{"compound": "alpha-LiVO5P", "method": "r2SCAN+U", "MFA critical temperature T_c [K]": 10, "Curie–Weiss temperature [K]": 4.3}